r2SCAN run on Y2Cu7Al (space group P-4m2) finished: D(E) averaged from about 0.4 eV below to about 0.4 eV above E_F = 0.494 states/eV per atom
r2SCAN run on α-Al2O3 (space group R-3c) finished: rms displacement of O along one axis at 0 K = 4.7 pm, rms displacement of O along one axis at 300 K = 5.6 pm, rms displacement of Al along one axis at 0 K = 4.1 pm, rms displacement of Al along one axis at 300 K = 5.3 pm
r²SCAN+rVV10 run on AgTeO2F (space group P21/m, monoclinic) finished: electron effective mass m* = 0.65 mₑ
r²SCAN+rVV10 run on Sr3InRhO6 (space group R-3c) finished: net magnetic moment μ = 0.0 μ_B/atom
r2SCAN run on Ga2Se2S (space group Cc, monoclinic) finished: convex hull distance ΔE_hull = 8 meV per atom, cohesive energy per atom = 3.47 eV atom⁻¹, calculated density = 4.49 g/cm3
r²SCAN+U+rVV10 run on Rb2NiMnBr6 (space group Fm-3m) finished: electron effective mass m* = 0.90 mₑ
HSE06 with spin–orbit coupling run on GaN–AlGaN (37.5% Al) heterointerface on Al0.375Ga0.625N(0001) (remark: this method failed a lab check: barrier for holes) finished: hole barrier from GaN into Al0.375Ga0.625N = 0.328 eV
PBEsol run on Zn2AuTi (space group F-43m, cubic) finished: bulk modulus B_0 = 138 GPa
r²SCAN+D3(BJ) run on Ru3Ba4O10 (space group Cmce, orthorhombic), P atom occupying an O lattice site (P_O) (site 1 of 4), on 1 of 20 sublattice sites (remark: doubtful: it includes the strain energy of another functional's geometry) finished: substitutional energy = 4.5 eV
r²SCAN+U run on Ga2Mg5La10Ge3O29 (space group P1, triclinic) finished: enthalpy of formation = -3.2 eV atom⁻¹
HSE06 run on WHCl6 (space group P-1, triclinic) finished: theoretical bandgap energy = 1.3 eV
r2SCAN run on AgAu5 (space group Cmmm, orthorhombic), uniaxially strained by -0.5% along [010] finished: wavenumber of the lowest-lying optical phonon at the Brillouin zone centre (negative if imaginary) = 61.71 1/cm